crystal & space group & case & theory & HSE06 absorption coefficient at 248 nm [per μm] & HSE06 high-frequency dielectric constant in the independent-particle approximation \\
\hline
In2TeS2 & Cc & wavelength: 248 & HSE06 with independent particles & 70.02 & 6.56 \\